SnCu2Te4 (space group I-42m)
functional: r2SCAN+rVV10
volume-normalized absorption cross section of a small nanosphere in water (400–700 nm): 16 μm²/μm³
volume-normalized absorption cross section of a small nanosphere in water (700–1350 nm): 17 μm²/μm³

AuPt3Sc4 (space group R-3m)
functional: r2SCAN
volume-normalized absorption cross section of a small nanosphere in water (400–700 nm): 32 μm²/μm³
volume-normalized absorption cross section of a small nanosphere in water (700–1350 nm): 5.5 μm²/μm³